First-principles data

Ru2As2TeSe (space group P-1) was studied in PBEsol, where its volume of the conventional unit cell equals 223.0 Å³, its number of formula units Z equals 2 and its volume per atom equals 18.58 Å³. Within r2SCAN+rVV10, MgHfIrIn (space group F-43m) is found to have a volume of the conventional unit cell (Z = 4) of 280.1 Å³. Within r2SCAN, Co3NiAlGe3 (space group R3) is found to have a volume of the conventional unit cell (hexagonal axes, Z = 3) of 287.0 Å³. Within PBE+U, Li3Co3VO8 (space group C2/m) is found to have a volume of the conventional unit cell (Z = 2) of 271.2 Å³.